| Compound | Symmetry | Theory | Result |
|---|---|---|---|
| tetragonal Fe<sub>2</sub>Co | I4/mmm | r²SCAN | NN Fe–Co separation 2.45 Å |
| BaSn4 | Cmcm | r²SCAN | closest Sn–Sn contact distance 2.89 Å; NN Ba–Sn separation 3.57 Å |
| RbAgAuBr6 | P1 | r2SCAN+rVV10 | NN Au–Br separation 2.43 Å; NN Ag–Br separation 2.52 Å; NN Rb–Br separation 3.38 Å |
| orthorhombic YAl | Cmcm | r²SCAN | closest Al–Al contact distance 2.70 Å; NN Y–Al separation 3.05 Å |
| monoclinic Ba<sub>2</sub>NdMoO<sub>6</sub> | C2/m | r2SCAN+U | NN Mo–O separation 1.91 Å; NN Nd–O separation 2.33 Å; NN Ba–O separation 2.75 Å |
| monoclinic YIn<sub>2</sub>GaS<sub>6</sub> | C2/c | r2SCAN+rVV10 | NN Ga–S separation 2.27 Å; NN In–S separation 2.47 Å; NN Y–S separation 2.72 Å |
| Hf5In4Al | P4/mmm | r²SCAN | NN Hf–Al separation 2.93 Å; closest Hf–Hf contact distance 3.08 Å; closest In–In contact distance 3.08 Å |
| cubic Cs<sub>2</sub>KMoBr<sub>6</sub> | Fm-3m | r2SCAN+U+rVV10 | NN Mo–Br separation 2.61 Å; NN K–Br separation 3.05 Å; NN Cs–Br separation 4.00 Å |
| brookite (TiO<sub>2</sub>) | - | r²SCAN | NN Ti–O separation 1.86 Å |
| tetragonal Fr<sub>2</sub>CaCl<sub>4</sub> | I4/mmm | r2SCAN+rVV10 | NN Ca–Cl separation 2.68 Å; NN Fr–Cl separation 3.50 Å |
| In2SeS2 | I41md | r2SCAN+rVV10 | NN In–S separation 2.47 Å; NN In–Se separation 2.53 Å |
| Ti4Sb2N | Pbam | r²SCAN | NN Ti–N separation 2.01 Å; NN Ti–Sb separation 2.73 Å |
| monoclinic LiTlZnSe<sub>2</sub> | C2/m | r²SCAN | NN Zn–Se separation 2.47 Å; NN Li–Se separation 2.52 Å; NN Tl–Se separation 3.19 Å |
| vysotskite (PdS) | - | r²SCAN | NN Pd–S separation 2.33 Å |
| monoclinic Sc<sub>3</sub>HfTi<sub>2</sub>N<sub>6</sub> | C2/m | r²SCAN | NN Ti–N separation 2.16 Å; NN Hf–N separation 2.19 Å; NN Sc–N separation 2.21 Å |
| C12H17FN2O3 | P-1 | r2SCAN+rVV10 | NN H–N separation 1.03 Å; NN C–H separation 1.08 Å; NN C–O separation 1.21 Å; NN C–F separation 1.33 Å; NN C–N separation 1.37 Å |
| triclinic Au<sub>5</sub>In<sub>2</sub>Ga | P1 | r²SCAN | NN Au–Ga separation 2.61 Å; NN Au–In separation 2.74 Å |
| orthorhombic GdNiC<sub>2</sub> | Amm2 | r²SCAN | closest C–C contact distance 1.36 Å; NN Ni–C separation 1.94 Å; NN Gd–C separation 2.67 Å |
| HfZr6Zn2 | P-1 | r²SCAN | NN Zr–Zn separation 2.94 Å; NN Hf–Zr separation 2.98 Å |
| tetragonal Sr<sub>2</sub>Pd<sub>4</sub>Ge<sub>3</sub>P | P-4m2 | r²SCAN | NN Pd–Ge separation 2.51 Å; NN Pd–P separation 2.51 Å; NN Sr–Ge separation 3.26 Å |
| BaSc2Se4 | Cmcm | r2SCAN+rVV10 | NN Sc–Se separation 2.62 Å; NN Ba–Se separation 3.17 Å |
| monoclinic Ti<sub>5</sub>Ta<sub>5</sub>Mo<sub>2</sub> | C2/m | r²SCAN | NN Ta–Mo separation 2.69 Å; NN Ti–Mo separation 2.74 Å; NN Ti–Ta separation 2.77 Å; closest Ta–Ta contact distance 2.81 Å |
| LiMn2S4 | P2/m | r²SCAN | NN Mn–S separation 2.35 Å; NN Li–S separation 2.55 Å |
| AuTl5Sb2 | R-3m | r2SCAN+rVV10 | NN Au–Sb separation 2.67 Å; NN Tl–Sb separation 3.18 Å; NN Au–Tl separation 3.29 Å; closest Tl–Tl contact distance 3.49 Å |